First-principles data

compound & space group & case & theory & average LTC at 300 K excluding isotope scattering, from r2SCAN Boltzmann transport calculations [W/m-K] & four-phonon scattering fraction for heat-carrying modes at 300 K from the Boltzmann transport equation with r2SCAN [%] & MFP below which phonons contribute 50% of κ_lat at 300 K (r²SCAN, BTE) [nm] \\
\hline
DySi₃O & P3̄m1 & temperature: 300 & r²SCAN+rVV10 & 17.41 & 4.4 & 41.6 \\